Calculations on the La<sub>Ba</sub> defect in hexagonal Ba<sub>4</sub>Nb<sub>2</sub>O<sub>9</sub> (P6<sub>3</sub>/m) (Wyck. 2b, frac. coords. 0 0 0) with r2SCAN with HSE06 band edges yield a full width at half maximum of the emission band at room temperature for hole capture at charge -3 of 0.44 eV. Calculations on Bi vacancy in Bi2TeO6 (P21/c) with r2SCAN with HSE06 band edges yield a PL band width W(300 K) for electron capture by the -2 state of 0.72 eV. With r2SCAN with HSE06 band edges, we obtain for the V<sub>O</sub> defect in monoclinic Li<sub>5</sub>NbO<sub>5</sub> (C2/m) (4i site at (0.16, 0, 0.82)) (remark: further charges may be stable) a full width at half maximum of the emission band at room temperature for hole capture at charge +1 of 0.72 eV. With r2SCAN with HSE06 band edges, we obtain for N on O's site in In7GaO12 (C2/c) (site 8f at 0.1 0.13 0.74) a full width at half maximum of the emission band at room temperature for hole capture at charge -1 of 0.51 eV. Calculations on Al on P's site in Sr3Al2P4 (C2/c) (site 8f at 0.12 0.32 0.02) with r2SCAN with HSE06 band edges yield a full width at half maximum of the emission band at room temperature for hole capture at charge -1 of 0.33 eV. With HSE06, we obtain for the H<sub>i</sub> defect in monoclinic ZrMo<sub>2</sub>O<sub>8</sub> (C2/m) (remark: further charges may be stable) a full width at half maximum of the emission band at room temperature for hole capture at charge 0 of 0.82 eV. With r2SCAN with HSE06 band edges, we obtain for the Ti<sub>Sr</sub> defect in antiferrodistortive SrTiO<sub>3</sub> (remark: further charges may be stable; By its imaginary polar vibration the perfect crystal would distort at 0 K, and these numbers are for the undistorted form) a full width at half maximum of the emission band at room temperature for hole capture at charge +1 of 0.59 eV. With r2SCAN+rVV10 with HSE06 band edges, we obtain for the F<sub>Se</sub> defect in monoclinic YBiSe<sub>3</sub> (P2<sub>1</sub>/m) (Wyckoff 2e, x = 0.98, y = 0.25, z = 0.66) (remark: further charges may be stable) a full width at half maximum of the emission band at room temperature for hole capture at charge 0 of 0.45 eV. With r2SCAN with HSE06 band edges, we obtain for the Zr<sub>i</sub> defect in orthorhombic BaZrF<sub>6</sub> (Cmme) (remark: further charges may be stable) a full width at half maximum of the emission band at room temperature for hole capture at charge +3 of 0.79 eV. With r2SCAN+rVV10 with HSE06 band edges, we obtain for the F<sub>Te</sub> defect in monoclinic Mg<sub>3</sub>Te<sub>2</sub>Se (Cc) (Wyckoff position 4a (0.39, 0.08, 0.14)) a full width at half maximum of the emission band at room temperature for hole capture at charge 0 of 0.59 eV. Calculations on the O<sub>As</sub> defect in monoclinic Ca<sub>3</sub>Al<sub>2</sub>As<sub>4</sub> (C2/c) (at (0.15, 0.09, 0.94), Wyckoff 8f) with r2SCAN with HSE06 band edges (remark: further charges may be stable) yield a full width at half maximum of the emission band at room temperature for hole capture at charge -1 of 0.44 eV. With r2SCAN+rVV10 with HSE06 band edges, we obtain for the Mg<sub>i</sub> defect in monoclinic Mg<sub>3</sub>TeSe<sub>2</sub> (Cc) (remark: further charges may be stable) a full width at half maximum of the emission band at room temperature for hole capture at charge +1 of 0.43 eV. With r2SCAN with HSE06 band edges, we obtain for the F<sub>S</sub> defect in tetragonal ZnGa<sub>2</sub>S<sub>4</sub> (P-42m) (remark: further charges may be stable) a full width at half maximum of the emission band at room temperature for hole capture at charge -1 of 0.64 eV. Calculations on the As<sub>F</sub> defect in tetragonal BaMgAsF (P4/nmm) with r2SCAN with HSE06 band edges (remark: further charges may be stable) yield a PL band width W(300 K) for electron capture by the +1 state of 0.38 eV. With r2SCAN with HSE06 band edges, we obtain for the N<sub>O</sub> defect in monoclinic CaP<sub>2</sub>O<sub>6</sub> (Cc) (Wyckoff position 4a (0.11, 0.1, 0.54)) a PL band width W(300 K) for electron capture by the 0 state of 0.85 eV. With r2SCAN with HSE06 band edges, we obtain for F on O's site in SrCrO4 (I41/a) (remark: further charges may be stable) a full width at half maximum of the emission band at room temperature for hole capture at charge 0 of 0.67 eV. Calculations on the v<sub>S</sub> defect in sulvanite Cu<sub>3</sub>VS<sub>4</sub> (P-43m) with r2SCAN with HSE06 band edges (remark: further charges may be stable) yield a PL band width W(300 K) for electron capture by the +1 state of 0.26 eV. With r2SCAN with HSE06 band edges, we obtain for interstitial Mg in Mg6ZrO8 (Fm-3m) (remark: further charges may be stable; The perfect crystal gains by a distortion that a defect or a carrier set off in another calculation, so it is probably unstable at 0 K, and these numbers are for the undistorted form) a full width at half maximum of the emission band at room temperature for hole capture at charge +1 of 0.74 eV. Calculations on the Li<sub>Sr</sub> defect in delta-SrSiO<sub>3</sub> (2i site at (0.41, 0.77, 0.35)) with r2SCAN with HSE06 band edges (remark: further charges may be stable) yield a PL band width W(300 K) for electron capture by the 0 state of 0.76 eV. With r2SCAN with HSE06 band edges, we obtain for the Sn<sub>In</sub> defect in tetragonal Cu<sub>2</sub>InAlSe<sub>4</sub> (I-4) a full width at half maximum of the emission band at room temperature for hole capture at charge 0 of 0.29 eV. With r2SCAN with HSE06 band edges, we obtain for the Sb<sub>La</sub> defect in rhombohedral Ba<sub>2</sub>LaSbO<sub>6</sub> (R-3) a PL band width W(300 K) for electron capture by the +1 state of 0.63 eV. Calculations on the Li<sub>i</sub> defect in orthorhombic AlF<sub>3</sub> (Cmcm) with r2SCAN with HSE06 band edges yield a full width at half maximum of the emission band at room temperature for hole capture at charge 0 of 0.63 eV. With r2SCAN with HSE06 band edges, we obtain for the N<sub>S</sub> defect in orthorhombic Al<sub>5</sub>As<sub>3</sub>S<sub>3</sub> (Pmm2) (Wyckoff site 2h, x = 0.5, y = 0.34, z = 0.27) (remark: further charges may be stable) a PL band width W(300 K) for electron capture by the 0 state of 0.51 eV. Calculations on the V<sub>O</sub> defect in monoclinic La<sub>3</sub>ONS<sub>2</sub> (C2/m) with r2SCAN with HSE06 band edges (remark: further charges may be stable) yield a full width at half maximum of the emission band at room temperature for hole capture at charge +1 of 0.45 eV.